DFT results

rutile (TiO$_2$) was studied in SevenNet-l3i5 (machine-learned potential), where its unit cell volume equals 64.21 Å³ and its number of formula units Z equals 2.
Ge$_2$Sn$_3$S$_6$Se$_4$ (P3m1) was studied in r2SCAN+D3(BJ), where its unit cell volume equals 343.2 Å³, its number of atoms in the cell equals 15 and its volume per atom equals 22.88 Å³.